Simulation summary

C15 LaNi2 (Fd-3m); DFT (r2SCAN); unit-cell volume (24 atoms) 390.8 Å³
trigonal In4GeTe7 (P-3m1, no. 164); DFT (LDA); unit-cell volume 346.4 Å³; number of atoms in the cell 12
tetragonal La8Ge5S (I-4, no. 82); DFT (r2SCAN); unit-cell volume 806.1 Å³; number of formula units Z 2
Pb2CN2Br2 (C2/m); PET-OMAD-S (machine-learned potential); unit-cell volume (Z = 2) 317.5 Å³
Ir2Si (P63/mmc); DFT (r2SCAN); unit-cell volume 81.96 Å³; number of formula units Z 2
tetragonal CuPtCo (I4mm, no. 107); DFT (r2SCAN); unit-cell volume (Z = 2) 76.80 Å³
monoclinic TaPt2S6 (C2/m, no. 12); r2SCAN+rVV10; unit-cell volume (Z = 2) 360.9 Å³
cubic Au2MnZr (Fm-3m, no. 225); DFT (r2SCAN); unit-cell volume (16 atoms) 293.9 Å³
tetragonal Ca2Rb3Cl7 (I4/mmm, no. 139); DFT-PBEsol; unit-cell volume 755.6 Å³; number of atoms in the cell 24; volume per atom 31.48 Å³
tetragonal Zr2CN (P4/mmm, no. 123); PET-OMAD-S (machine-learned potential); unit-cell volume (4 atoms) 48.92 Å³
monoclinic Mg3Cd3SeTe5 (Cm, no. 8); PET-OMat-S (machine-learned potential); unit-cell volume 817.0 Å³; number of formula units Z 2
In7P4As3 (R3m); DFT-PBE; unit-cell volume (hexagonal axes, Z = 3) 1167 Å³
tetragonal ordered Hf0.5Ti0.5O2 (P4/mmm, no. 123); DFT-PBEsol; unit-cell volume (6 atoms) 59.20 Å³
triclinic Ta4BiAgO12 (P-1, no. 2); SevenNet-0 (machine-learned potential); unit-cell volume (Z = 1) 334.1 Å³; volume per atom 18.56 Å³
tetragonal SnAlCuSe4 (I-4, no. 82); DFT-PBEsol; unit-cell volume 339.5 Å³; number of atoms in the cell 14
orthorhombic NbTiO4 (Cmmm, no. 65); RPBE; unit-cell volume 138.9 Å³; number of formula units Z 2
monoclinic Sc2Y2As2BiSb (Pm, no. 6); DFT-PBEsol; unit-cell volume (8 atoms) 195.1 Å³
orthorhombic NiIr3 (Fmmm, no. 69); DFT-PBEsol; unit-cell volume 212.1 Å³; number of formula units Z 4
tetragonal CuRh5 (P4/mmm, no. 123); DFT (r2SCAN); unit-cell volume 80.46 Å³; number of formula units Z 1
monoclinic ordered Fe5Si0.5Ge0.5 (C2/m, no. 12); DFT (r2SCAN) (remark: doubtful); unit-cell volume 281.4 Å³; number of atoms in the cell 24
monoclinic Nb22TiTa (C2/m, no. 12); DFT (r2SCAN); unit-cell volume (Z = 2) 862.6 Å³
cubic PtTe2 (Fd-3m, no. 227); DFT-PBEsol; unit-cell volume 1371 Å³; number of formula units Z 16
triclinic VLi2IO7 (P-1, no. 2); r2SCAN+U; unit-cell volume 240.9 Å³; number of formula units Z 2
cubic ordered Mg0.25Zn0.75O (Pm-3m, no. 221); hybrid DFT (HSE06); unit-cell volume (8 atoms) 77.20 Å³